PET-OMat-S (machine-learned potential) gives HfTiO4 (space group P21) a volume of the unit cell (12 atoms) of 129.7 Å³.
r2SCAN+rVV10 predicts that CrCl2F (space group Immm) has a unit cell volume of 149.6 Å³ and a number of atoms in the cell of 8.
r2SCAN meta-GGA predicts that ordered Al0.5Ga0.5P0.5Sb0.5 (space group Pm, monoclinic) has a unit cell volume (8 atoms) of 196.7 Å³.
MACE-MPA-0 (machine-learned potential) predicts that YScSb (space group P4/nmm, tetragonal) has a cell volume V of 155.2 Å³ and a number of formula units Z of 2.
DFT (PBEsol) gives tantalum (space group Im-3m, cubic) a unit-cell volume of 35.38 Å³, a number of atoms in the cell of 2 and a volume per atom of 17.69 Å³.
PBE+D3(BJ) gives TlGaSeTe (space group R3m, rhombohedral) a conventional cell volume (hexagonal axes, Z = 3) of 359.5 Å³.
r2SCAN meta-GGA predicts that TiRu2NiAlSi (space group I4mm) has a conventional cell volume of 309.5 Å³ and a number of formula units Z of 4.
PET-OMat-S (machine-learned potential) gives Pb3S2Te (space group Cmmm) a cell volume (Z = 4) of 721.7 Å³.
r2SCAN meta-GGA predicts that Li8Hg3 (space group R-3m, rhombohedral) has a unit cell volume (hexagonal axes, Z = 3) of 567.6 Å³.
AM05 predicts that NaBa2Sr2B3N6 (space group Fmmm, orthorhombic) has a unit cell volume of 906.6 Å³ and a number of formula units Z of 4.
PET-OMAD-S (machine-learned potential) predicts that BaPdP (space group P6_3/mmc, hexagonal) has a cell volume (Z = 2) of 141.9 Å³.
PET-OMat-S (machine-learned potential) gives kyanite (Al2SiO5) (space group P-1, triclinic) a cell volume (32 atoms) of 303.3 Å³.